According to r2SCAN, Ca3Pt4As4 (space group Pmmm) has a plasma energy ħω_p of 2.86 eV, an RMS Fermi velocity of 3.40 ×10⁵ m/s, a ρλ of 25.3 ×10⁻¹⁶ Ω m², a min. plasma freq. of 2.34 eV, a maximum plasma energy ħω_p of 3.42 eV and a ρλ product along the best axis of 17.5 ×10⁻¹⁶ Ω m². According to r2SCAN, B1 Ca1 Pt4 (space group P6/mmm) has a real part of the relative permittivity at 633 nm of -4.5 and an imaginary dielectric function ε_2(633 nm) of 20. According to r2SCAN+U, MnScIrO6 (space group P-31c) has a mean on-site interatomic force constant (IFC) for Mn of 242 N/m, a mean on-site interatomic force constant (IFC) for Sc of 215 N/m, a mean on-site interatomic force constant (IFC) for Ir of 593 N/m and a mean on-site interatomic force constant (IFC) for O of 193 N/m. According to r2SCAN+SOC, electrons in Sn2TeS6 (space group P-31m) (remark: The undoped crystal's own electrons and holes change the coefficient by 10 μV/K or more up to 10¹⁸ per cm³ at 900 K, and the second set's often at heavier doping and lower temperature too. Those values hang on the gap, and on giving electrons and holes the same relaxation time. r2SCAN usually makes a gap too narrow. HSE06 gives these bands a gap of 1.36 eV) has a 300 K Seebeck coefficient when doped to 1e+18 carriers per cubic centimeter of -562 μV/K, a 300 K Seebeck coefficient when doped to 1e+19 carriers per cubic centimeter of -365 μV/K, a 300 K Seebeck coefficient when doped to 1e+20 carriers per cubic centimeter of -182 μV/K and a 300 K Seebeck coefficient when doped to 1e+21 carriers per cubic centimeter of -67 μV/K. At the r2SCAN level, Pt1 Si1 Sr1(520) (space group P213) shows a work function φ of 3.50 eV. According to r2SCAN, Ba3 O9 W2 (space group R-3m) has a ΔE_hull of 0.0 meV/atom, a cohesion energy of 6.32 eV atom⁻¹, a mass density of 7.71 g/cm3 and a formation energy with SOC of -2.912 eV atom⁻¹. According to r2SCAN+rVV10, Ca1 Sr5 Te6 (space group C2/m) has a calculated minimum direct energy gap of 2.65 eV and a calculated E_gap with SO coupling of 1.77 eV. According to r2SCAN, CaSn2O5 (space group P-1) (at 300 K) has a κ_L,a of 4.1 W/(m K), a lattice contribution to the b-axis thermal conductivity of 3.1 W/(m K) and a lattice thermal conductivity along [001] of 3.5 W/(m K).